First-principles data

With r²SCAN+rVV10, we obtain for amorphous Zn70Si30 oxide (remark: a learned potential made the glass) a S_vib at T = 300 K of 2.42 k_B per atom and an E_ZPE of 75.6 meV atom⁻¹.
Calculations on amorphous 70.1SiO₂·19.5K₂O·10.4Na₂O with r²SCAN+rVV10 (remark: a learned potential made the glass; the cells have voids) yield a S_vib at T = 300 K of 2.38 k_B per atom and an E_ZPE of 84.1 meV atom⁻¹.
With r²SCAN+rVV10, we obtain for amorphous B53N26Si21 at 2.115 g/cm³ (remark: a learned potential made the glass) a S_vib at T = 300 K of 1.27 k_B per atom and an E_ZPE of 114 meV atom⁻¹.
With r²SCAN+rVV10, we obtain for amorphous 68.4SiO₂·13.2Na₂O·10.5P₂O₅·7.9B₂O₃ (remark: a learned potential made the glass) a S_vib at T = 300 K of 1.88 k_B per atom and an E_ZPE of 101 meV atom⁻¹.
With r²SCAN+rVV10, we obtain for amorphous 47.9In₂O₃·20.2Ga₂O₃·31.9SnO₂ (remark: a learned potential made the glass) a S_vib at T = 300 K of 2.54 k_B per atom and an E_ZPE of 64.4 meV atom⁻¹.
With r²SCAN+rVV10, we obtain for amorphous 85.1TiO₂·11.5Nb₂O₅·3.4Bi₂O₃ (remark: a learned potential made the glass) a S_vib at T = 300 K of 2.16 k_B per atom and an E_ZPE of 72.9 meV atom⁻¹.
Calculations on amorphous Si68B22Mg10 oxide with r²SCAN+rVV10 (remark: a learned potential made the glass; the cells have voids) yield a S_vib at T = 300 K of 1.72 k_B per atom and an E_ZPE of 107 meV atom⁻¹.
Calculations on W₆₇Ni₃₃ glass with r2SCAN (remark: a learned potential made the glass; some cells are partly ordered) yield a S_vib at T = 300 K of 4.26 k_B per atom and an E_ZPE of 29.2 meV atom⁻¹.
Calculations on amorphous 37.4Bi₂O₃·47.3TiO₂·15.3Nb₂O₅ with r²SCAN+rVV10 (remark: a learned potential made the glass) yield a S_vib at T = 300 K of 2.78 k_B per atom and an E_ZPE of 62.4 meV atom⁻¹.
Calculations on amorphous 82.4HfO₂·13.5Al₂O₃·4.1Ta₂O₅ with r²SCAN+rVV10 (remark: a learned potential made the glass) yield a S_vib at T = 300 K of 2.27 k_B per atom and an E_ZPE of 72.5 meV atom⁻¹.
With r²SCAN+rVV10, we obtain for amorphous Si₀.₅₈Ca₀.₄₂O₁.₁₈₉N₀.₂₆₁ (remark: a learned potential made the glass) a S_vib at T = 300 K of 1.94 k_B per atom and an E_ZPE of 89.1 meV atom⁻¹.
Calculations on amorphous 52.4GeO₂·19Nb₂O₅·28.6SiO₂ with r²SCAN+rVV10 (remark: a learned potential made the glass; the cells have voids) yield a S_vib at T = 300 K of 2.19 k_B per atom and an E_ZPE of 82.8 meV atom⁻¹.